Computed values

Task: estimate the r2SCAN+rVV10 result for KYGeSe3 in P2_1/m, monoclinic.
Answer: CBM effective mass 0.40 m₀

Task: estimate the r2SCAN result for a zinc-on-aluminum substitution paired with a lanthanum-on-aluminum substitution (Zn(Al)–La(Al)) in α-Al2O3 in R-3c, rhombohedral (remark: La_Al–Zn_Al(+3) may not be converged; the host may rearrange around La_Al–Zn_Al(+2); the host may rearrange around La_Al–Zn_Al(+3)).
Answer: (+3/+2) charge transition level above the VBM -0.54 eV

Q: What does r2SCAN give for Pd2O2F3 in C2/c, monoclinic?
A: The phonon band center is 332 cm^-1, the Debye temperature from the mean phonon frequency is 637 K, the largest gap in the phonon spectrum is 65 cm^-1, the vibrational energy at 0 K is 61.7 meV atom⁻¹ and the cV(298 K) is 0.458 J g⁻¹ K⁻¹.

Task: estimate the r2SCAN+DMFT at 600 K with a fixed double counting result for hexagonal Mn2P (double counting: fixed, kelvin: 600).
Answer: magnetic-ion contribution to the states at the poorer edge of the DMFT gap (0 if there is no gap or a wide band sets it) 0.00 %

Task: estimate the r2SCAN result for KPuP2S7 in P2_1/c, monoclinic.
Answer: electron density-of-states effective mass 12 m₀, conduction-band effective DOS at room temperature 1e+21 cm⁻³, CB1–CB2 separation within the CBM spin channel 0.00 eV, exchange splitting between the conduction band minima of the two spin channels 1.10 eV, mh 45 m₀ and m*_DOS,h 9.2 m₀

Q: What does r2SCAN+U give for Mn5OF11 in P1, triclinic?
A: The elastic constant C24 is -2.3 GPa, the elastic constant C25 is -1.0 GPa, the elastic constant C26 is 1.3 GPa, the elastic constant C34 is -5.9 GPa, the elastic constant C35 is -1.3 GPa and the elastic constant C36 is 3.5 GPa.

Task: estimate the PET-OMat, harmonic, on a structure that the potential relaxed and DFT didn't result for Sr3YFeN4 in P21/m.
Answer: frequency of the softest zone-centre optic mode with a machine-learning interatomic potential (negative when imaginary) -95 cm^-1, MLIP highest zone-center phonon frequency without the non-analytical correction 710 cm^-1, MLIP-predicted frequency of the softest cell-doubling mode (negative for an unstable mode) -95 cm^-1, MLIP minimum phonon frequency ω_min (negative if imaginary, otherwise 0) -95 cm^-1 and highest phonon frequency from a machine-learned interatomic potential 710 cm^-1

Q: What does r2SCAN give for LiSc2OsO6 in P21/c (+1.5% biaxial strain in the (001) plane)?
A: The longest Li bond length in the first coordination shell is 2.089 Å and the strain component in the direction normal to (001) is -2.279 %.